Computed values

Crystal & Space group & Theory & net magnetic moment [μB per formula unit] \\
\hline
AgFeCr4S8 & F-43m & DFT (r2SCAN) & 7.0 \\
manganese metagermanate ilmenite & - & DFT (LDA) & 0.00 \\